Rh(Se₂O₅)(SeO₄) (Cc, no. 9) was studied in r2SCAN, where its conventional cell volume (Z = 4) equals 727.0 Å³. Within PBEsol, Y₂TeS (R3̄m, no. 166) is found to have a unit cell volume (hexagonal axes) of 288.8 Å³, a number of atoms in the cell of 12 and a volume per atom of 24.06 Å³. CdHgZnS3 (P3m1) was studied in Stillinger-Weber (force field), where its unit cell volume equals 138.6 Å³ and its number of formula units Z equals 1. Sn₃SiO₈ (R3̄, no. 148) was studied in optB88-vdW, where its unit-cell volume (hexagonal axes) equals 383.8 Å³ and its number of formula units Z equals 3. Within LDA, InGaSb₂ (P3m1, no. 156) is found to have a unit cell volume (12 atoms) of 369.4 Å³. Within r2SCAN, ScCrP (Pnma, no. 62) is found to have a volume of the conventional unit cell of 185.4 Å³, a number of atoms in the cell of 12 and a volume per atom of 15.45 Å³. Hg₄SnPb₃S₄ (P3m1, no. 156) was studied in r2SCAN, where its unit cell volume equals 340.7 Å³ and its number of formula units Z equals 1. Na₃Ag₂Cu(CN)₆ (C2/m, no. 12) was studied in r2SCAN, where its volume of the unit cell equals 605.9 Å³ and its number of formula units Z equals 2. BaAlGaO₄ (Cc, no. 9) was studied in r2SCAN+D4, where its cell volume (28 atoms) equals 424.6 Å³. Within RPBE, fcc Cu is found to have a cell volume V of 49.64 Å³ and a number of atoms in the cell of 4. KCuH₃ (I4/mcm, no. 140) was studied in PBE+D3(BJ), where its cell volume V (Z = 4) equals 222.2 Å³. BeCd3Se4 (P-43m) was studied in r2SCAN+D4, where its volume of the unit cell equals 201.2 Å³, its number of atoms in the cell equals 8 and its volume per atom equals 25.16 Å³. Within PBEsol, MgGa₂SnAs₄ (I4̄2m, no. 121) is found to have a unit cell volume of 399.9 Å³, a number of formula units Z of 2 and a volume per atom of 24.99 Å³. Within PET-OMat-S (machine-learned potential), Sr₂CdTeO₆ (C2/m, no. 12) is found to have a unit cell volume of 286.6 Å³ and a number of formula units Z of 2. MnPd₅ (Amm2, no. 38) was studied in r2SCAN, where its volume of the unit cell equals 179.3 Å³ and its number of atoms in the cell equals 12. Within r2SCAN+rVV10, ScPtCo₄ (F4̄3m, no. 216) is found to have a volume of the conventional unit cell of 307.1 Å³ and a number of atoms in the cell of 24.